DFT results

Within r2SCAN meta-GGA, HfTa$_{2}$Ru (space group #71) is found to have a states at Fermi level with spin-orbit coupling of 0.46 per eV per atom and a cohesive energy with spin-orbit coupling of 7.16 eV/atom.